DFT results

| Crystal | Symmetry | Functional | Result |
|---|---|---|---|
| Lu₂RuC₂ | Pnma | DFT (PBE) | unit cell volume 302.0 Å³; number of atoms in the cell 20 |
| In₂AlGaP₂As₂ | Pm | RPBE | unit cell volume 204.5 Å³; number of formula units Z 1; volume per atom 25.56 Å³ |